Simulation summary

We ran r²SCAN on Pt2CuGa3 (R-3c) and found that its energy above hull is 62 meV/atom, its cohesive energy is 4.45 eV/atom, its states at Fermi level is 0.30 per eV per atom, its unenhanced Sommerfeld coefficient is 4.26 mJ/(mol K²), its density is 11.1 g/cm³ and its formation energy with spin-orbit coupling is -0.472 eV/atom.